| crystal | symmetry | functional | remark | result |
|---|---|---|---|---|
| Mn3V(PO4)4 | Pm | r2SCAN+U | - | site moments (V) 1.48 μB |
| dhcp Pd | P63/mmc | HSE06 | without LO-TO splitting | highest zone-center phonon frequency 216 cm-1 |
| melt-quenched amorphous gallium-tellurium-selenium-sulfur (22 at.% Ga, 21 at.% Te, 27 at.% Se and 30 at.% S) | - | r2SCAN with HSE06's shift | a learned potential made the glass | refractive index at 1550 nm 3.414 |
| Y2PdIn | P4/mmm | r2SCAN | - | field gradient Vzz (In) -9.85 ×10²¹ V/m²; field gradient's asymmetry (In) 0.00; quadrupole coupling size (In) 184 MHz; highest NQR line (In) 30.6 MHz |
| AlCsHP | #186 | r2SCAN | - | distance to the next valence band 0.01 eV |
| cubic cesium perchlorate | #216 | r2SCAN | signs depend on the cell's orientation | Pockels coefficient (r41) 0.25 pm/V |
| Cu6SnZn | #2 | r2SCAN | - | volume 14.4 Å³/atom |
| Br8PmTa | #2 | r2SCAN+rVV10 | 4f levels left out | calculated least direct gap 2.32 eV |